Compound	Symmetry	Theory	Result
AgAlGa2La	#119	DFT (LDA)	cell volume V (10 atoms) 194.1 Å³
BaCu4P2	R-3m	DFT (r2SCAN)	cell volume (hexagonal axes, 21 atoms) 348.7 Å³